DFT results

cubic Au(110) with an orthorhombic YAlO3(100) overlayer
functional: r²SCAN+rVV10
remark: an idealized interface; this method failed its lab check
inverse interface capacitance (electronic response only): 2.2 m²/F
additional equivalent oxide thickness (EOT) with clamped ions: 0.8 Å